Simulation summary

## tetragonal ScTi2In4 (space group I4/mmm, #139)
r2SCAN results
volume of the conventional unit cell (Z = 2): 296.7 Å³

## trigonal MnCo3Ga2 (space group P-3m1, #164)
r2SCAN results
volume of the unit cell (12 atoms): 139.0 Å³